{"formula": "CaCuGe", "sg": "P-6m2", "xc": "r²SCAN", "Cu 3d orbital occupancy per atom": 9.8, "occupied Cu 3d band center relative to the Fermi level [eV]": -3.14, "Ge 4s orbital occupancy per atom": 1.7, "occupied Ge 4s band center relative to the Fermi level [eV]": -8.47, "Ge 4p orbital occupancy per atom": 3.8, "occupied Ge 4p band center relative to the Fermi level [eV]": -2.28}
{"formula": "Cd3Zn3SeTe5", "sg": "P2/m", "case": "pressurized to 6 GPa", "xc": "PBEsol", "volume per atom [Å^3/atom]": 22.1}
{"formula": "Ti3VZn2 intermetallic", "sg": "P4/mmm", "xc": "r²SCAN", "modulus of rigidity [GPa]": 51.2, "elastic modulus (E) [GPa]": 134, "negative ratio of transverse to axial strain": 0.31, "crystal density [g/cm^3]": 5.78, "hydrostatic bulk modulus [GPa]": 119, "universal elastic anisotropy index": 3.3}
{"formula": "La2IrZn2 intermetallic", "sg": "C2/m", "xc": "r²SCAN", "unscreened intraband plasma energy [eV]": 3.17, "minimum principal-axis bare plasma energy ħω_p,min [eV]": 2.77, "lowest plasmon excitation energy [eV]": 12.39, "localized surface plasmon resonance quality factor −ε1/ε2 at 633 nm": 0.10, "solar absorptance of an opaque sample [%]": 41, "VLT (10 nm film) [%]": 28}
{"formula": "Pbcn W2C(010) on Imm2 SrSi6N8(010)", "xc": "r2SCAN+rVV10", "shortest distance across the interface [Å]": 1.91}
{"formula": "ordered Mg0.25Hg0.75Te", "sg": "P-43m", "case": "electrons in the conduction band", "xc": "HSE06 + spin-orbit coupling", "Seebeck coefficient at 600 K and a carrier concentration of 1e+18 cm⁻³ [uV/K]": -222, "Seebeck coefficient at 600 K and a carrier concentration of 1e+19 cm⁻³ [uV/K]": -88}
{"formula": "RbLiBeBr4 (rubidium lithium beryllium bromide)", "sg": "P2_1/m", "xc": "r2SCAN + spin-orbit coupling", "magnitude of the valence-band spin splitting [meV]": 0.00, "α (VB spin splitting) [eV Å]": 0.00, "conduction-band spin splitting Δc [meV]": 0.00, "CB spin-splitting coefficient α [eV Å]": 0.00}
{"formula": "WTe3O12", "sg": "R-3", "xc": "r2SCAN+rVV10", "magnetization M [μB/atom]": 0.00}